- HfZn₃ [P6₃/mmc, #194]: r2SCAN+rVV10 total magnetic moment 0.00 μB per formula unit
- La8CoFe3Ti4Si4N12 [P-42m]: r2SCAN total magnetic moment 0.31 μB per formula unit